According to r²SCAN, ordered SrMg0.5Zn0.5 (P4/mmm, #123) has a nearest neighbours (Sr–Zn) of 3.38 Å and a nearest neighbours (Sr–Mg) of 3.63 Å. At the r²SCAN level, Si13C (I-4m2, #119) shows a lowest optical phonon at the zone centre (negative if imaginary) of 91.24 cm⁻¹. According to HSE06, the sulfur–fluorine complex (S_O–F_i) in quartz (SiO2) (P3221, #154) has a metastable transition level above valence band (+2/+1) of 0.10 eV and a metastable transition level below conduction band (+2/+1) of 7.68 eV. At the r2SCAN+rVV10 level, a monoclinic Li3TaO4(010)/orthorhombic perovskite BaTiO3(100) junction shows a work of separation of 1.96 J/m², a shortest distance across of 1.99 Å and an interface dipole of -0.41 eV. According to r²SCAN, interstitial boron (B_i) in non-crystalline Al28.57Mg14.29O57.14 (at.%) (site average, Fermi energy at the valence-band edge, α-rhombohedral B reference) (remark: the same calculation in HSE06 failed its lab check; a learned potential made the glass) has a formation energy (charge +3) of -5.97 eV, a formation energy (charge +2) of -2.46 eV and a formation energy (charge +1) of 0.07 eV. At the optB88-vdW level, MgNiP (P-6m2, #187) shows a lowest optical phonon at the zone centre (negative if imaginary) of 204.3 cm⁻¹. At the r2SCAN+rVV10 level, Y2SnAs (Cmcm, #63) shows a plasma frequency of 2.75 eV, a rms Fermi velocity of 4.59 ×10⁵ m/s, a resistivity times mean free path of 33.5 ×10⁻¹⁶ Ω m², a lowest plasma frequency of 2.07 eV, a highest plasma frequency of 3.67 eV and a resistivity times mean free path along best axis of 18.5 ×10⁻¹⁶ Ω m². According to HSE06, a vacant selenium site (VSe) in YCuSe2 (C2/m, #12) (Wyckoff site 4i, x = 0.38, y = 0, z = 0.71) (remark: further charges may be stable) has a transition level above valence band (+2/0) of 0.81 eV and a transition level below conduction band (+2/0) of 1.16 eV. According to DSH+SOC, BaCu2O2 (I41/amd, #141) ([001]–[100] shear strain: +4.5%) has a theoretical smallest direct gap of 3.378 eV. At the r2SCAN+rVV10 level, NaLi2AsSe4 (I-42m, #121) shows a quadrupole coupling size (Li) of 0.123 MHz, a highest NQR line (Li) of 0.061 MHz, a field gradient Vzz (As) of 0.24 ×10²¹ V/m², a field gradient's asymmetry (As) of 0.00, a quadrupole coupling size (As) of 1.78 MHz and a highest NQR line (As) of 0.892 MHz. At the HSE06+SOC level, holes in MgAs4 (P41212, #92) shows a Seebeck coefficient at 600 K (doping 1e+18 per cm³) of 702 μV/K, a Seebeck coefficient at 600 K (doping 1e+19 per cm³) of 504 μV/K, a Seebeck coefficient at 600 K (doping 1e+20 per cm³) of 310 μV/K and a Seebeck coefficient at 600 K (doping 1e+21 per cm³) of 126 μV/K. According to r2SCAN+U, CoPd2ZrO6 (P-1) has a largest atomic moment of 0.47 μB, a magnetisation of 0.00 T and a lead of parallel spins over the best other order of -1 meV per magnetic atom. At the r2SCAN shifted to the HSE06 gap level, SrLaCuAlO5 (Pbcm, #57) shows a refractive index at long wavelengths of 2.01, an electronic permittivity of 4.03, a refractive index at 589 nm of 2.10, a birefringence at long wavelengths of 0.289, a birefringence at 589 nm of 0.388 and a Abbe number of 13. At the r2SCAN+U level, Mn7CrO8 (P42/mmc, #131) shows a density of 4.50 g/cm³ and an energy above competing phases of 48 meV/atom. According to r2SCAN+rVV10, Tl2AgCaCl5 (Cmc21, #36) has an energy above hull of 16 meV/atom, a cohesive energy of 3.47 eV/atom, a density of 5.01 g/cm³ and a formation energy with spin-orbit coupling of -1.582 eV/atom. As measured, TlI (Pm-3m) has a zone-centre TO phonon of 52 cm⁻¹ (CsCl type). According to HSEsol, CsCl-type TlI (Pm-3m) has a TO phonon at Γ of 30.1 cm⁻¹. According to r²SCAN, the 99Ru Mössbauer spectrum of cubic perovskite BaRuO3 (Pm-3m, #221) has an isomer shift against Ru metal (Ru) of -0.40 mm/s and a quadrupole coupling (Ru) of 0.00 mm/s. At the r²SCAN level, Li12As2BiP (Imm2) (-3.6% uniaxial strain along [010], other dimensions held) shows an energy relative to the unstrained cell of 7.601 meV/atom and a uniaxial stress, positive in tension of -3.753 GPa. At the PBEsol+DMFT level, C40 VSi2 shows a largest lasting moment of a d shell in the paramagnet of 0.232 μB, a largest instantaneous moment of a d shell of 1.832 μB and a mass enhancement of the quasiparticles of 1.219. At the r²SCAN level, CoPtNiSi3 (Pmm2, #25) (biaxial ε∥ = -1%, (100) plane) shows a longest distance from Ni to its first shell of neighbours of 2.484 Å and a strain normal to the (100) plane of 1.692 %. At the r²SCAN level, Hf3Zr3GaBi2 (P-62m, #189) shows an interband ε2 (0.5 eV) of 31, an interband ε2 (0.75 eV) of 36, an interband ε2 (1 eV) of 35, an interband ε2 (1.25 eV) of 35, an interband ε2 (1.5 eV) of 29 and an interband ε2 (2 eV) of 24. According to r2SCAN+rVV10, C9H13Cl2CoNS2 (P-1, #2) has a field gradient Vzz (N) of -6.60 ×10²¹ V/m², a field gradient's asymmetry (N) of 0.06, a quadrupole coupling size (N) of 3.26 MHz, a highest NQR line (N) of 2.50 MHz, a field gradient Vzz (Co) of -11.1 ×10²¹ V/m² and a field gradient's asymmetry (Co) of 0.85. According to HSE06+SOC, electrons in CuGaCOCl4 (P-1) has a highest power factor over relaxation time (300 K) of 11 ×10¹⁰ W/(m K² s), a highest power factor over relaxation time (600 K) of 20 ×10¹⁰ W/(m K² s) and a highest power factor over relaxation time (900 K) of 23 ×10¹⁰ W/(m K² s). According to r²SCAN, Ca2Pd3Ge (R-3m, #166) has a percent change of axes for 1 percent of volume (a) of 0.36 and a percent change of axes for 1 percent of volume (c) of 0.27. At the r²SCAN level, a-Co55Fe24B21 (at.%) (remark: a learned potential made the glass) shows a density of 8.03 g/cm³. At the r2SCAN+rVV10 level, amorphous Zr57Ta27Si10Nb6 oxide (remark: a learned potential made the glass; this method failed its lab check; its conductivities tend to be low) shows a Allen-Feldman thermal conductivity (100 K) of 0.407 W/(m K), a Allen-Feldman thermal conductivity (150 K) of 0.569 W/(m K), a Allen-Feldman thermal conductivity (200 K) of 0.687 W/(m K), a Allen-Feldman thermal conductivity (250 K) of 0.772 W/(m K), a Allen-Feldman thermal conductivity (400 K) of 0.914 W/(m K) and a Allen-Feldman thermal conductivity (500 K) of 0.959 W/(m K). At the r²SCAN level, La2Pd4Ga5 (Fmmm) shows a nearest neighbours (Pd–Ga) of 2.52 Å and a nearest neighbours (La–Pd) of 3.13 Å. According to DD-r2SCANH+SOC, Rb2CaThS4 (P2/m, #10) has a theoretical band gap of 4.12 eV. At the r²SCAN level, La5Ir3 (P4/ncc, #130) shows an energy of formation of -0.73 eV/atom. At the r2SCAN+SOC level, C15H14N4O6 (P-1, #2) shows a valence spin splitting of 0.00 meV, a valence spin splitting coefficient α of 0.00 eV Å, a conduction spin splitting of 0.00 meV and a conduction spin splitting coefficient α of 0.00 eV Å. According to r2SCAN with HSE06 band edges, a vacant chlorine site (VCl) in KZn2(BO3)Cl2 (R32, #155) has a unpaired electrons (charge +1) of 0.00, a unpaired electrons (charge 0) of 1 and a unpaired electrons (charge -1) of 0.00. At the r²SCAN level, Hf2N2Se (P-3m1, #164) (temperature: 600 K) shows a frequency below which heat is carried (50%) of 96 cm-1 and a frequency below which heat is carried (90%) of 189 cm-1.